Computed values

When orthorhombic ScPtGaSi in Amm2, orthorhombic is calculated with r2SCAN, the mean Bader basin volume (Sc) is 11.0 Å³, the mean Bader basin volume (Pt) is 23.3 Å³, the mean Bader basin volume (Ga) is 15.2 Å³ and the mean Bader basin volume (Si) is 15.2 Å³.